Calculated properties

HZO (No. 7), Ga substitutional on Hf (GaHf), an ordered alloy
functional: r2SCAN
remark: the host may rearrange around Ga_Hf(+1)
transition level ε(0/+1) measured from the VBM: -0.11 eV

amorphous LaAlO3, Ga on La's site, mean over sites
functional: HSE06
remark: this method failed its lab check; a learned potential made the glass; the carrier often lies away from the defect
transition level ε(0/+1) measured from the VBM: 0.89 eV
transition level ε(0/+1) measured down from the CBM: 4.38 eV

monoclinic ZrO2 (P21/c), La on Zr's site next to Ta on Zr's site
functional: PBE0
transition level ε(0/+1) measured from the VBM: 0.96 eV
transition level ε(-1/0) measured from the VBM: 5.12 eV

silver tellurite (No. 14), Sb substitutional on Te (SbTe)
functional: HSE06
remark: further charges may be stable
transition level ε(-1/0) measured from the VBM: 0.70 eV
transition level ε(-1/0) measured down from the CBM: 2.42 eV